DFT results

Crystal, Symmetry, Case, Method, Remark, Result
tetragonal CrNi2Rh5, I4/mmm, -, r2SCAN, -, reflectivity (450 nm) 71 %; reflectivity (550 nm) 74 %; reflectivity (633 nm) 75 %; reflectivity (650 nm) 75 %
γ-TiH, P42/mmc, -, r2SCAN, -, K_0 137 GPa
orthorhombic Sc2Mo3O12, Pbcn, Sc self-interstitial, r²SCAN with HSE06 band edges, further charges may be stable, "zero-phonon line for hole capture in charge state +2 3.38 eV; E_rel (h⁺ capture at q = +2) 1.25 eV; mean phonon energy ħω for hole capture at q = +2 80 meV; S (Huang–Rhys, lower bound) for h⁺ capture at q = +2 15.6; classical barrier for nonradiative hole capture in charge state +2 0.90 eV; vertical emission energy for radiative hole capture by the +2 state 2.13 eV"
tetragonal NbTi2Ru3, P4/mmm, cell parameters taken from ZrTi2Ru3, LDA, -, density of states within about 0.2 eV of the Fermi energy 0.706 states/eV per atom
monoclinic Y4Fe2InGe4, C2/m, -, r2SCAN, -, total magnetic moment per atom 0.5 μB per atom
TiPdGe, P-62m, +2.4% biaxial strain in the (0001) plane, PBEsol, -, density of states within about 0.2 eV of the Fermi energy 0.440 states/eV per atom; E_strain 8.177 meV/atom; average in-plane stress (σ_xx + σ_yy)/2 (tensile > 0) 3.483 GPa
monoclinic InNbO4, C2/m, -, r2SCAN, -, In-site V_zz -6.11 ×10²¹ V/m²; electric field gradient asymmetry η at the indium nucleus 0.58; unsigned quadrupole coupling constant (QCC) of In 114 MHz; highest In NQR frequency 18.5 MHz; Nb-site V_zz 2.21 ×10²¹ V/m²; electric field gradient asymmetry η at the niobium nucleus 0.62
trigonal SrZrTeO6, P312, -, OFR2, -, calculated band gap E_g 2.8 eV
RbBiS2, R3m, -, r²SCAN+rVV10, -, atomic volume 28 Å^3/atom
Mg3ZnO4, Pmmm, "Li on Mg's site, site 1a at 0 0 0, in the growth that favours it most", r²SCAN with HSE06 band edges, further charges may be stable, "formation energy (charge 0, Fermi level at VBM) 1.10 eV; formation energy (charge -1, Fermi level at VBM) 1.89 eV"
monoclinic Cd3Zn3S2Se4, Pm, "+1.6% biaxial strain in (001), no Poisson relaxation", HSE06, -, calculated band gap E_g 1.7 eV
triclinic Au2ReCl8, P-1, -, r²SCAN+rVV10, -, total magnetic moment per atom 0.1 μB per atom